DFT results

## tetragonal Cu$_{3}$S$_{2}$ (space group P$\bar{4}$m2, #115)
r2SCAN results
mass per unit volume: 5.44 g/cc
formation energy ΔE$_{cp}$ relative to the most competing phases: 33 meV atom⁻¹
cohesive energy E$_{c}$: 3.75 eV atom⁻¹
D(E$_{F}$): 0.56 per eV per atom